First-principles data

At the r2SCAN level, PtSbSe (Pmn21) shows a B0 of 107 GPa.
At the r2SCAN level, Co4Pd4Zn (I4/mmm) shows a B0 of 179 GPa.
According to r2SCAN, SrLu2O4 (Fd-3m) has a B0 of 125 GPa.
According to r2SCAN, PtTi4Te8 (P-3m1) has a B0 of 51 GPa.
At the r2SCAN level, RbZr10O4N8 (P2/m) shows a B0 of 137 GPa.
At the HSE06 level, TaNbWMo (P4mm) shows a B0 of 250 GPa.
At the PET-OMat-S (machine-learned potential) level, Zr3FeCu (Fmmm) shows a B0 of 101 GPa.
According to r2SCAN, Pt3Cu2Zn4 (C2/m) has a B0 of 171 GPa.
According to PBEsol, Zr4AgIn3 (P4/mmm) has a B0 of 108 GPa.
According to r²SCAN+rVV10, CsBaVS4 (Pnma) has a B0 of 27 GPa.
According to r²SCAN+U, Mn3F8 (P-1) has a B0 of 36 GPa.
At the r²SCAN+U level, Pb3CdRu4O14 (R-3m) shows a B0 of 170 GPa.
According to PET-OMat-S (machine-learned potential), Mg4In3Cd (P4/mmm) (remark: doubtful: it relaxed to a cell whose proportions differ from the given one's by over 8%) has a B0 of 40 GPa.
According to r2SCAN, Mo3MnC (P4/nmm) has a B0 of 206 GPa.
According to r²SCAN+rVV10, AgIn5Te4Se4 (P-42m) has a B0 of 31 GPa.
According to r²SCAN+U, ErCuO2 (P2/c) has a B0 of 137 GPa.
According to PET-OMAD-S (machine-learned potential), ScInS2 (R3m) has a B0 of 50 GPa.
According to r2SCAN, TaRu3B (Pm-3m) has a B0 of 295 GPa.
According to r²SCAN+rVV10, Ge2AsTe4 (C2/m) has a B0 of 44 GPa.
At the r²SCAN+U level, MgV4O10 (Amm2) shows a B0 of 80 GPa.
At the r2SCAN level, Ti4Si6SeS (Amm2) shows a B0 of 130 GPa.
At the r2SCAN level, hafnium nitride (HfN) (P6_3/mmc) shows a B0 of 278 GPa. When HfN (rock salt, Fm-3m) is measured, the bulk modulus is 306 GPa (from single-crystal elastic constants).
According to r2SCAN, Hf2Pt3Cu (P4mm) has a B0 of 194 GPa.
According to r²SCAN+U, NaV2O4 (Pmmn) has a B0 of 86 GPa.